Calculated properties

Task: estimate the r2SCAN result for MgPd7Se2 (space group #139).
Answer: interband contribution to ε2 at 0.5 eV 48, interband contribution to ε2 at 0.75 eV 37, interband contribution to ε2 at 1 eV 32, interband contribution to ε2 at 1.25 eV 36, interband contribution to ε2 at 1.5 eV 32 and interband contribution to ε2 at 2 eV 22

Task: estimate the r2SCAN result for Y3Ga (space group #71).
Answer: calculated electronic band gap 0.00 eV

Q: What does r2SCAN give for HfAuCu4 (space group #216) (under 2 GPa pressure) (remark: without LO-TO splitting)?
A: The highest-frequency Γ mode without LO–TO splitting is 347 cm-1.

Q: What does r2SCAN give for CaTaAsO6 (space group #163)?
A: The ωLO,max is 736 cm-1.

Task: estimate the r2SCAN+rVV10 shifted to the HSE06 gap result for C10H24CdCl2N4S2 (space group #2).
Answer: 589 nm refractive index along an indicatrix axis inclined at 37° to b 1.62, principal refractive index at 589 nm (axis inclined 52° to c) 1.65 and principal refractive index at 589 nm (24° from a) 1.90

Q: What does HSE06 + SOC give for Bi2OS2 (space group #129)?
A: The undoped Seebeck coefficient at room temperature is -145 uV/K, the undoped Seebeck coefficient at 600 K is -74 uV/K and the undoped Seebeck coefficient at 900 K is -56 uV/K.

Task: estimate the r2SCAN+rVV10 shifted to the HSE06 gap result for KAcTe2 (space group #194).
Answer: ordinary index no at 589 nm (E ⊥ c) 2.60 and nc(589 nm) 2.47

Task: estimate the r2SCAN+SOC result for neutral antisite germanium on the silicon sublattice (GeSi) (site 8 of 8) in Si2CGe (space group #8) (pure-element reservoirs, 48-atom supercell) (remark: doubtful: it includes the strain energy of another functional's geometry).
Answer: formation energy E_f 0.35 eV

Task: estimate the WC result for Ba2MgS2BrCl (space group #107) (remark: doubtful: it includes the strain energy of another functional's geometry).
Answer: E_mix (ref. Ba2MgS2Br2 and Ba2MgS2Cl2, both I4/mmm) 1.620 meV atom⁻¹

Q: What does r2SCAN+rVV10 give for Ho3GaS6 (space group #36)?
A: The highest AO figure of merit for longitudinal acoustic waves is 8.78 10⁻¹⁵ s³/kg, the largest Brillouin scattering figure of merit n⁷p²/ρv is 440.4 10⁻⁹ m² s/kg, the pressure coefficient of the mean refractive index is 10.51 10⁻³ per GPa and the max. stress optical coefficient (SOC) is 5.80 per TPa.

Q: What does optPBE-vdW give for VMoGe4 (space group #67) (periodic 2/2 multilayer)?
A: The N(E) within ~0.4 eV of EF is 0.407 states/eV per atom.

Task: estimate the r2SCAN+U result for barium cobalt arsenate (BaCo2(AsO4)2) (space group #148).
Answer: single-axis rms displacement u_rms (Ba, 298 K) 0.109 Å, single-axis rms displacement u_rms (Co, 298 K) 0.080 Å, single-axis rms displacement u_rms (As, 298 K) 0.072 Å and single-axis rms displacement u_rms (O, 298 K) 0.095 Å

Q: What does optB88-vdW give for a (010) slab of TiNbNi (space group #46) (9.1 Å thick film) (remark: doubtful: it includes the strain energy of another functional's geometry)?
A: The surface energy γ is 2.52 J/m^2.

Task: estimate the r2SCAN+rVV10 shifted to the HSE06 gap result for Cs2GeOSeS (space group #12).
Answer: RI (long-wavelength limit) 1.88, ion-clamped dielectric constant 3.55, n(589 nm) 1.94, Δn (long-wavelength limit) 0.219, 589 nm birefringence 0.258 and Abbe number 22

Task: estimate the r2SCAN result for KSr2IO6 (space group #14).
Answer: Vzz(K) -1.98 ×10²¹ V/m², EFG asymmetry (K) 0.39, K NQCC (absolute value) 2.89 MHz, frequency of the uppermost K NQR line 1.48 MHz, Vzz(Sr) -5.75 ×10²¹ V/m² and EFG asymmetry (Sr) 0.96

Q: What does r2SCAN+U+rVV10 give for TlPbMnCl5 (space group #15)?
A: The average QTAIM charge of Tl is 0.79 e, the average QTAIM charge of Pb is 1.35 e, the average QTAIM charge of Mn is 1.42 e and the average QTAIM charge of Cl is -0.71 e.

Q: What does r2SCAN give for YRh2Ge (space group #194)?
A: The yttrium 4d density of states at the Fermi energy per eV per yttrium atom is 0.24, the rhodium 4d density of states at the Fermi energy per eV per rhodium atom is 0.29, the germanium 4s density of states at the Fermi energy per eV per germanium atom is 0.011 and the germanium 4p density of states at the Fermi energy per eV per germanium atom is 0.28.

Q: What does HSE06 give for InS4 (space group #82)?
A: The calculated electronic band gap is 2.82 eV.

Q: What does r2SCAN+rVV10 give for Cmcm YSi(010) on P-43n Ag3PO4(110) (remark: this method failed a lab check: work of separation)?
A: The W_sep is 3.10 J/m^2.

Task: estimate the PBEsol result for Pd5Ni (space group #123).
Answer: softest optical mode frequency at q = 0 (negative if unstable) 77.85 cm-1

Q: What does r2SCAN+rVV10 give for the molybdenum(110) (Im-3m)/Hf5Si3(10-10) (P6_3/mcm) interface?
A: The W_sep is 5.26 J/m^2, the shortest distance across the interface is 2.46 Å and the contact potential difference Φ(Mo) − Φ(Hf5Si3) is 0.153 eV.

Task: estimate the r2SCAN+rVV10 result for Ba3WN3 (space group #176).
Answer: interband contribution to ε2 at 3 eV 4.5 and interband contribution to ε2 at 5 eV 5.7

Q: What does SevenNet-l3i5+D3(BJ) (machine-learned potential) give for In2AlTe3 (space group C2/m)?
A: The arithmetic mean of the Voigt and Reuss shear moduli is 10.66 GPa, the modulus of elasticity (Hill average) is 27.51 GPa, the maximum phonon frequency at Γ (simulation cell) is 322.5 cm-1 and the Poisson's ratio (Voigt–Reuss–Hill average) is 0.290.

Task: estimate the PBEsol result for SrAg2Te2 (space group #139) (remark: doubtful: it relaxed to a cell whose proportions differ from the given one's by over 8%).
Answer: volume per atom 26.5 Å^3/atom